DFT results

r2SCAN+U run on SrMoSiO5 (C2/c) finished: rms displacement at 298 K (Sr, a) = 0.105 Å, rms displacement at 298 K (Sr, b) = 0.067 Å, rms displacement at 298 K (Sr, c) = 0.146 Å, rms displacement at 298 K (Mo, a) = 0.061 Å, rms displacement at 298 K (Mo, b) = 0.060 Å, rms displacement at 298 K (Mo, c) = 0.055 Å
r2SCAN+rVV10 run on SrThBr6 (Pmma) finished: rms displacement at 298 K (Sr, a) = 0.109 Å, rms displacement at 298 K (Sr, b) = 0.112 Å, rms displacement at 298 K (Sr, c) = 0.144 Å, rms displacement at 298 K (Th, a) = 0.099 Å, rms displacement at 298 K (Th, b) = 0.088 Å, rms displacement at 298 K (Th, c) = 0.153 Å
r2SCAN meta-GGA run on gadolinium pyrosilicate (C2/m) finished: rms displacement at 298 K (Gd, a) = 0.067 Å, rms displacement at 298 K (Gd, b) = 0.070 Å, rms displacement at 298 K (Gd, c) = 0.084 Å, rms displacement at 298 K (Si, a) = 0.063 Å, rms displacement at 298 K (Si, b) = 0.078 Å, rms displacement at 298 K (Si, c) = 0.065 Å
r2SCAN meta-GGA run on ordered ZnSn0.5Si0.5N2 (I-4) finished: rms displacement at 298 K (N, c) = 0.065 Å, rms displacement at 298 K (N, perpendicular to c) = 0.065 Å